RhBr3 (C2/m), holes | r2SCAN + SOC (remark: The undoped crystal's own electrons and holes change the coefficient by 10 μV/K or more up to 10¹⁸ per cm³ at 900 K, and the second set's often at heavier doping and lower temperature too. Those values hang on the gap, and on giving electrons and holes the same relaxation time. r2SCAN usually makes a gap too narrow. HSE06 gives these bands a gap of 2.49 eV) | highest power factor over relaxation time (300 K): 14 ×10¹⁰ W/(m K² s) | highest power factor over relaxation time (600 K): 18 ×10¹⁰ W/(m K² s) | highest power factor over relaxation time (900 K): 18 ×10¹⁰ W/(m K² s)
rhombohedral copper chromium tin sulfide Cu3Cr8SnS16 (No. 160), for T = 600 K | r2SCAN | frequency below which heat is carried (50%): 54 cm-1 | frequency below which heat is carried (90%): 103 cm-1
monoclinic Cu2B2SeS3 (No. 5), n-type carriers | r2SCAN + SOC | highest power factor over relaxation time (300 K): 7.1 ×10¹⁰ W/(m K² s) | highest power factor over relaxation time (600 K): 24 ×10¹⁰ W/(m K² s) | highest power factor over relaxation time (900 K): 45 ×10¹⁰ W/(m K² s)
a-Si:H (45 at.% H, mass density 2.042 g cm⁻³) | r2SCAN+rVV10 (remark: a learned potential made the glass) | harmonic heat capacity (100 K): 0.334 J/(g K) | harmonic heat capacity (150 K): 0.518 J/(g K) | harmonic heat capacity (200 K): 0.683 J/(g K) | harmonic heat capacity (250 K): 0.817 J/(g K) | harmonic heat capacity (300 K): 0.922 J/(g K) | harmonic heat capacity (400 K): 1.07 J/(g K)
orthorhombic Cr-Mn-Rh compound Cr5MnRh6 (No. 65), (010)-oriented surface, 16.9 Å thick layer | PBEsol (remark: not the ground state; doubtful) | density of states within about 0.2 eV of the Fermi level: 1.109 states/eV per atom | spin polarisation near the Fermi level: 9.83 % | largest spin moment on one atom: 3.010 μB
Pt(001) on CaSnO3(001) (orthorhombic perovskite structure) | r2SCAN+rVV10 with HSE06 band edges | electron barrier: 1.48 eV
tetragonal Ta-Mn-In compound Ta2MnIn (No. 123) | r2SCAN (remark: doubtful) | mean Fermi velocity: 3.724 10⁵ m/s
AgRuCl4 (P-1) | HSE06 | computed band gap: 1.51 eV
monoclinic potassium praseodymium yttrium telluride K3PrY2Te6 (No. 12) | r2SCAN+rVV10 | mean electron effective mass: 0.50 m_e
BaPb (Cmcm) | r2SCAN + SOC (remark: The undoped crystal's own electrons and holes change the coefficient by 10 μV/K or more up to 10²¹ per cm³ at 300 K, up to 10²¹ at 600 K and up to 10²¹ at 900 K, and the second set's often at heavier doping and lower temperature too. Those values, of which some even have their sign reversed, hang on the overlap, and on giving electrons and holes the same relaxation time. r2SCAN can close a real gap. HSE06 gives these bands no gap) | undoped carriers of each sign (300 K): 4.6e+20 per cm³ | undoped carriers of each sign (600 K): 5.2e+20 per cm³ | undoped carriers of each sign (900 K): 6.2e+20 per cm³
tetragonal rubidium praseodymium telluride RbPrTe4 (No. 125) | r2SCAN+rVV10 | bulk over shear modulus: 1.64 | longitudinal sound speed: 3.08 km/s | transverse sound speed: 1.79 km/s | mean sound speed: 1.98 km/s | Debye temperature: 178 K | minimum lattice thermal conductivity: 0.34 W/(m K)
ReFe6Ge6 (P6/mmm) | r2SCAN | density of states within about 0.4 eV of the Fermi level: 0.463 states/eV per atom | spin polarisation near the Fermi level: -28.67 % | largest spin moment on one atom: 2.463 μB